Computed values

r2SCAN+rVV10 predicts that 2H-VTe2 (space group P63/mmc) has a Re(ε) at 633 nm of 8.6 and an absorptive part ε_2 of the complex permittivity for 633 nm light of 13.
DFT-r2SCAN predicts that GaIrFeNb (space group No. 216) has a Re(ε) at 633 nm of 13 and an absorptive part ε_2 of the complex permittivity for 633 nm light of 24.
DFT-r2SCAN gives Ga2Pd5YLa (space group No. 123) a Re(ε) at 633 nm of -4.5 and an absorptive part ε_2 of the complex permittivity for 633 nm light of 21.
DFT-r2SCAN predicts that In11Sr3 (space group No. 71) has a Re(ε) at 633 nm of -7.8 and an absorptive part ε_2 of the complex permittivity for 633 nm light of 27.
DFT-r2SCAN gives CaYCuAs2 (space group P63mc) a Re(ε) at 633 nm of 21 and an absorptive part ε_2 of the complex permittivity for 633 nm light of 22.
DFT-r2SCAN predicts that RuNb11 (space group No. 71) has a Re(ε) at 633 nm of -5.1 and an absorptive part ε_2 of the complex permittivity for 633 nm light of 26.
DFT-r2SCAN predicts that Ga2Hf2Y (space group No. 127) has a Re(ε) at 633 nm of -0.41 and an absorptive part ε_2 of the complex permittivity for 633 nm light of 11.
DFT-r2SCAN predicts that Sn3Y10Sb3 (space group No. 189) has a Re(ε) at 633 nm of 3.4 and an absorptive part ε_2 of the complex permittivity for 633 nm light of 16.